Simulation summary

Calculations on Ge2 La6 Ru1 S14 (P3) with DFT-r2SCAN yield a maximum longitudinal piezoelectric stress coefficient of 0.37 C/m², a maximum longitudinal piezoelectric strain coefficient of 10.9 pC/N, a max. piezo charge constant d (shear mode) of 14.9 pC/N, a hydrostatic charge coefficient d_h (absolute value) of 2.6 pC/N, a maximum longitudinal piezoelectric voltage coefficient g_33* of 62.1 mV m/N and a maximum thickness-mode electromechanical coupling coefficient k_t² of 0.9 %.

Calculations on LaGaSe2 (Pm) with r2SCAN+rVV10 and r2SCAN yield a maximum longitudinal piezoelectric stress coefficient of 0.55 C/m², a maximum longitudinal piezoelectric strain coefficient of 7.9 pC/N, a max. piezo charge constant d (shear mode) of 15.3 pC/N, a hydrostatic charge coefficient d_h (absolute value) of 0.2 pC/N, a maximum longitudinal piezoelectric voltage coefficient g_33* of 46.8 mV m/N and a maximum thickness-mode electromechanical coupling coefficient k_t² of 1.2 %.

With r2SCAN+rVV10 and r2SCAN, we obtain for Ba2 Bi2 Mg1 (Cmc2_1) a maximum longitudinal piezoelectric stress coefficient of 0.48 C/m², a maximum longitudinal piezoelectric strain coefficient of 26.2 pC/N, a max. piezo charge constant d (shear mode) of 37.7 pC/N, a hydrostatic charge coefficient d_h (absolute value) of 5.3 pC/N, a maximum longitudinal piezoelectric voltage coefficient g_33* of 163 mV m/N and a maximum thickness-mode electromechanical coupling coefficient k_t² of 4.4 %.